Simulation summary

LDA run on CaZn4Se5 [#119] finished: conventional cell volume = 473.0 Å³, number of formula units Z = 2
r2SCAN+rVV10 run on ThSbSe [#129] finished: cell volume V = 159.4 Å³, number of formula units Z = 2
r2SCAN run on Ti4VGa5 [P4/mmm] finished: unit cell volume = 150.6 Å³, number of atoms in the cell = 10
PBE run on Tm3Rh2In4 [#174] finished: cell volume = 199.8 Å³, number of formula units Z = 1